Simulation summary

## CsNiFe2Cl8 (C2/m)
r2SCAN+U+rVV10 results
energy above hull: 99 meV/atom
states at Fermi level: 0.66 per eV per atom
unenhanced Sommerfeld coefficient: 18.7 mJ/(mol K²)
density: 3.02 g/cm³

## HfZrV2As2 (I4mm)
r2SCAN results
energy above hull: 7 meV/atom
cohesive energy: 5.45 eV/atom
states at Fermi level: 0.50 per eV per atom
unenhanced Sommerfeld coefficient: 7.14 mJ/(mol K²)
density: 8.71 g/cm³
formation energy with spin-orbit coupling: -0.925 eV/atom

## Zr2CuAs4 (P-4m2)
r2SCAN results
energy above hull: 23 meV/atom
cohesive energy: 4.62 eV/atom
states at Fermi level: 0.20 per eV per atom
unenhanced Sommerfeld coefficient: 3.29 mJ/(mol K²)
density: 6.98 g/cm³

## TiTa2C3 (Immm)
PBEsol+DMFT results
electronic heat capacity coefficient γ: 4.404 mJ/(mol K²)

## Y3AgAl3Ge2 (P-62m)
r2SCAN results
energy above hull: 0.0 meV/atom
cohesive energy: 4.43 eV/atom
states at Fermi level: 0.39 per eV per atom
unenhanced Sommerfeld coefficient: 8.28 mJ/(mol K²)
density: 5.44 g/cm³

## Y2RuIr (Fm-3m)
r2SCAN results
energy above hull: 31 meV/atom
cohesive energy: 6.03 eV/atom
states at Fermi level: 0.45 per eV per atom
unenhanced Sommerfeld coefficient: 4.24 mJ/(mol K²)
density: 9.94 g/cm³
formation energy with spin-orbit coupling: -0.603 eV/atom

## IrPdZnGa (P4mm)
r2SCAN results
energy above hull: 24 meV/atom
cohesive energy: 4.39 eV/atom
states at Fermi level: 0.24 per eV per atom
unenhanced Sommerfeld coefficient: 2.24 mJ/(mol K²)
density: 12.98 g/cm³
formation energy with spin-orbit coupling: -0.490 eV/atom

## Pt2InSb (P-6m2)
r2SCAN results
energy above hull: 0.0 meV/atom
cohesive energy: 4.65 eV/atom
states at Fermi level: 0.36 per eV per atom
unenhanced Sommerfeld coefficient: 3.44 mJ/(mol K²)
density: 12.76 g/cm³
formation energy with spin-orbit coupling: -0.536 eV/atom